compound, space group, functional, result
RhTe, P63/mmc, DFT (PBEsol), cell volume 77.92 Å³; number of formula units Z 2; volume per atom 19.48 Å³
In3P2As, P3m1, GFN1-xTB (tight binding), unit cell volume (Z = 1) 162.2 Å³
Pd3SnO8, P21/m, r2SCAN meta-GGA, conventional cell volume 584.6 Å³; number of formula units Z 4
SZO (SrZrO3), P21/c, r2SCAN meta-GGA, unit cell volume (20 atoms) 306.2 Å³
Cu16MgZn7Ge8S32, P-42m, r2SCANh, volume of the conventional unit cell 1191 Å³; number of formula units Z 1
Pt5Al, C2/m, SevenNet-l3i5 (machine-learned potential), volume of the conventional unit cell (Z = 2) 184.1 Å³
Ag5Cu3, R3m, PET-OMat-S (machine-learned potential), "volume of the conventional unit cell (hexagonal axes, Z = 3) 376.9 Å³"
La3CuO5, Pm, r2SCAN meta-GGA, volume of the conventional unit cell 314.5 Å³; number of atoms in the cell 18; volume per atom 17.47 Å³
Cs2GeI2Br4, Cmmm, HSEsol, unit cell volume 1316 Å³; number of formula units Z 4
Al6MoO12, R-3, r2SCAN meta-GGA, "unit cell volume (hexagonal axes, Z = 3) 514.3 Å³"
Nb2BAs, P63/mmc, r2SCAN meta-GGA, unit cell volume 119.0 Å³; number of formula units Z 2
Ru7Pt, P-6m2, DFT (PBEsol), volume of the conventional unit cell (8 atoms) 108.3 Å³
Sr3RhZn3, C2/m, r2SCAN meta-GGA, volume of the unit cell 759.4 Å³; number of atoms in the cell 28
FeCo2Ga4, P4/mmm, r2SCAN meta-GGA, volume of the conventional unit cell (Z = 2) 184.9 Å³
KCr2F6, I-4m2, r2SCAN+U, unit cell volume (Z = 2) 254.3 Å³; volume per atom 14.13 Å³
La2MgMoO6, P21/c, r2SCAN+U, unit cell volume 254.8 Å³; number of formula units Z 2
TiAu6Ag, C2/m, r2SCAN meta-GGA, cell volume (Z = 2) 275.6 Å³; volume per atom 17.22 Å³
Rb3Sm2YO6, C2/m, r2SCAN meta-GGA, cell volume V 427.2 Å³; number of formula units Z 2; volume per atom 17.80 Å³
CaLaAuCd, F-43m, PET-OMAD-S (machine-learned potential), unit-cell volume 416.8 Å³; number of atoms in the cell 16
Sr3AlWN5, P21/c, r2SCAN meta-GGA, volume of the unit cell (Z = 4) 644.4 Å³
CsCd2BO3Cl2, R32, r2SCANh, "volume of the conventional unit cell (hexagonal axes, 27 atoms) 728.8 Å³"
cubic mercury(II) fluoride, -, optB88-vdW, volume of the unit cell (Z = 4) 178.3 Å³
Li4RhH4, I4/m, r2SCAN meta-GGA, volume of the unit cell 159.1 Å³; number of formula units Z 2
Mn3WO6, R-3, r2SCAN+U, "conventional cell volume (hexagonal axes, 60 atoms) 719.4 Å³; volume per atom 11.99 Å³"